DFT results

According to r2SCAN shifted to the HSE06 gap with spin–orbit coupling, cubic Rb4SrU3S12 (space group Im-3m, No. 229) has a zero-frequency electronic refractive index of 2.94, an optical permittivity ε_opt of 8.65, a 589 nm refractive index of 2.54, a photon energy hν at the 1 per micron onset of direct absorption of 1.05 eV, a theoretical blueshift of the absorption onset from the bandgap of 0.04 eV and a photon energy hν at the 10 per micron onset of direct absorption of 1.15 eV.
At the r2SCAN shifted to the HSE06 gap level, hanawaltite (Hg7O3Cl2) shows a zero-frequency electronic refractive index of 2.46, an optical permittivity ε_opt of 6.04, a 589 nm refractive index of 2.74, a birefringence in the long-wavelength limit of 0.425, a birefringence at 589 nm of 0.627 and a photon energy hν at the 1 per micron onset of direct absorption of 2.13 eV.
At the r2SCAN+rVV10 shifted to the HSE06 gap level, K3Ho3US8 (space group R-3m) shows a zero-frequency electronic refractive index of 2.06, an optical permittivity ε_opt of 4.24, a 589 nm refractive index of 2.13, a birefringence in the long-wavelength limit of 0.141, a birefringence at 589 nm of 0.177 and a ν_d of 18.
At the r2SCAN shifted to the HSE06 gap level, tetragonal LaCmV2O8 (space group I-4m2, No. 119) shows a zero-frequency electronic refractive index of 2.02, an optical permittivity ε_opt of 4.09, a 589 nm refractive index of 2.07, a birefringence in the long-wavelength limit of 0.150, a birefringence at 589 nm of 0.161 and a ν_d of 30.
According to r2SCAN shifted to the HSE06 gap with spin–orbit coupling, rhombohedral FrIF6 (space group R-3, No. 148) has a zero-frequency electronic refractive index of 1.66, an optical permittivity ε_opt of 2.75, a 589 nm refractive index of 1.69, a birefringence in the long-wavelength limit of 0.008, a birefringence at 589 nm of 0.005 and a ν_d of 25.
At the r2SCAN+rVV10 shifted to the HSE06 gap level, orthorhombic CsRbPtTe2 (space group Imm2, No. 44) shows a zero-frequency electronic refractive index of 2.51, an optical permittivity ε_opt of 6.32, a 589 nm refractive index of 2.87, a birefringence in the long-wavelength limit of 0.738, a birefringence at 589 nm of 1.172 and a photon energy hν at the 1 per micron onset of direct absorption of 2.41 eV.
At the r2SCAN shifted to the HSE06 gap level, monoclinic Ba2Au2HgH6 (space group C2/m, No. 12) shows a zero-frequency electronic refractive index of 2.77, an optical permittivity ε_opt of 7.65, a 589 nm refractive index of 3.53, a birefringence in the long-wavelength limit of 0.304, a birefringence at 589 nm of 1.511 and a photon energy hν at the 1 per micron onset of direct absorption of 1.48 eV.
According to r2SCAN+rVV10 shifted to the HSE06 gap, tetragonal RbTl2ZnCl5 (space group I4/mcm, No. 140) has a zero-frequency electronic refractive index of 1.93, an optical permittivity ε_opt of 3.72, a 589 nm refractive index of 1.98, a birefringence in the long-wavelength limit of 0.034, a birefringence at 589 nm of 0.042 and a ν_d of 24.
At the r2SCAN shifted to the HSE06 gap level, tetragonal ordered Sr0.5Ca0.5WO4 (space group I-4m2, No. 119) shows a zero-frequency electronic refractive index of 1.83, an optical permittivity ε_opt of 3.35, a 589 nm refractive index of 1.86, a birefringence in the long-wavelength limit of 0.083, a birefringence at 589 nm of 0.088 and a ν_d of 41.
At the r2SCAN shifted to the HSE06 gap with spin–orbit coupling level, trigonal KBiMgF6 (space group P-31c, No. 163) shows a zero-frequency electronic refractive index of 1.52, an optical permittivity ε_opt of 2.32, a 589 nm refractive index of 1.55, a birefringence in the long-wavelength limit of 0.047, a birefringence at 589 nm of 0.048 and a ν_d of 35.
According to r2SCAN+rVV10 shifted to the HSE06 gap, Ba2InAlTe5 (space group Cmc21) has a zero-frequency electronic refractive index of 2.80, an optical permittivity ε_opt of 7.87, a 589 nm refractive index of 3.11, a birefringence in the long-wavelength limit of 0.128, a birefringence at 589 nm of 0.400 and a photon energy hν at the 1 per micron onset of direct absorption of 1.57 eV.
According to r2SCAN+U+rVV10 shifted to the HSE06 gap, KLi2MnBr6 (space group P-1) has a zero-frequency electronic refractive index of 1.98, an optical permittivity ε_opt of 3.94, a 589 nm refractive index of 1.81, a birefringence in the long-wavelength limit of 0.425, a birefringence at 589 nm of 0.238 and a photon energy hν at the 1 per micron onset of direct absorption of 1.34 eV.
At the r2SCAN+U shifted to the HSE06 gap level, Ba3MnRu2O9 (space group P-3m1) shows a zero-frequency electronic refractive index of 2.66, an optical permittivity ε_opt of 7.07, a 589 nm refractive index of 3.28, a birefringence in the long-wavelength limit of 0.009, a birefringence at 589 nm of 0.133 and a photon energy hν at the 1 per micron onset of direct absorption of 2.07 eV.
According to r2SCAN shifted to the HSE06 gap, Au2S (space group Cmcm) has a zero-frequency electronic refractive index of 3.13, an optical permittivity ε_opt of 9.77, a 589 nm refractive index of 3.59, a birefringence in the long-wavelength limit of 0.315, a birefringence at 589 nm of 0.222 and a photon energy hν at the 1 per micron onset of direct absorption of 1.13 eV.
At the r2SCAN+rVV10 shifted to the HSE06 gap level, monoclinic CdGa2Se2S2 (space group C2, No. 5) shows a zero-frequency electronic refractive index of 2.45, an optical permittivity ε_opt of 6.00, a 589 nm refractive index of 2.60, a birefringence in the long-wavelength limit of 0.031, a birefringence at 589 nm of 0.037 and a ν_d of 12.
At the r2SCAN shifted to the HSE06 gap with spin–orbit coupling level, tetragonal Fr2SnAt2Cl2 (space group I4/mmm, No. 139) shows a zero-frequency electronic refractive index of 2.18, an optical permittivity ε_opt of 4.77, a 589 nm refractive index of 2.45, a birefringence in the long-wavelength limit of 0.227, a birefringence at 589 nm of 0.334 and a photon energy hν at the 1 per micron onset of direct absorption of 1.72 eV.
According to r2SCAN shifted to the HSE06 gap, rhombohedral LiAl2SbO6 (space group R3, No. 146) has a zero-frequency electronic refractive index of 1.80, an optical permittivity ε_opt of 3.25, a 589 nm refractive index of 1.82, a birefringence in the long-wavelength limit of 0.033, a birefringence at 589 nm of 0.036 and a ν_d of 54.
According to r2SCAN+rVV10 shifted to the HSE06 gap, orthorhombic BaCaZnSe3 (space group Cmcm, No. 63) has a zero-frequency electronic refractive index of 2.35, an optical permittivity ε_opt of 5.52, a 589 nm refractive index of 2.48, a birefringence in the long-wavelength limit of 0.021, a birefringence at 589 nm of 0.026 and a ν_d of 13.
According to r2SCAN+U shifted to the HSE06 gap, LiMnV(PO4)2F2 (space group P1) has a zero-frequency electronic refractive index of 1.82, an optical permittivity ε_opt of 3.30, a 589 nm refractive index of 1.87, a birefringence in the long-wavelength limit of 0.238, a birefringence at 589 nm of 0.290 and a ν_d of 19.
According to r2SCAN shifted to the HSE06 gap, orthorhombic BaF3 (space group Pmmn, No. 59) has a zero-frequency electronic refractive index of 1.62, an optical permittivity ε_opt of 2.63, a 589 nm refractive index of 1.66, a birefringence in the long-wavelength limit of 0.378, a birefringence at 589 nm of 0.450 and a ν_d of 20.
According to r2SCAN+U shifted to the HSE06 gap, orthorhombic RbSnMoF6 (space group Imma, No. 74) has a zero-frequency electronic refractive index of 1.67, an optical permittivity ε_opt of 2.77, a 589 nm refractive index of 1.71, a birefringence in the long-wavelength limit of 0.037, a birefringence at 589 nm of 0.048 and a ν_d of 22.
At the r2SCAN+rVV10 shifted to the HSE06 gap level, rhombohedral ordered Rb0.5K0.5BaBr3 (space group R3, No. 146) shows a zero-frequency electronic refractive index of 1.65, an optical permittivity ε_opt of 2.71, a 589 nm refractive index of 1.67, a birefringence in the long-wavelength limit of 0.012, a birefringence at 589 nm of 0.013 and a ν_d of 35.
According to r2SCAN shifted to the HSE06 gap with spin–orbit coupling, C2H6BiN9OS (space group P-1) has a zero-frequency electronic refractive index of 2.05, an optical permittivity ε_opt of 4.18, a 589 nm refractive index of 2.16, a birefringence in the long-wavelength limit of 0.572, a birefringence at 589 nm of 0.655 and a ν_d of 11.
According to r2SCAN+rVV10 shifted to the HSE06 gap, orthorhombic Cs3ScAs2 (space group Ibam, No. 72) has a zero-frequency electronic refractive index of 2.46, an optical permittivity ε_opt of 6.03, a 589 nm refractive index of 3.04, a birefringence in the long-wavelength limit of 0.141, a birefringence at 589 nm of 0.292 and a photon energy hν at the 1 per micron onset of direct absorption of 1.70 eV.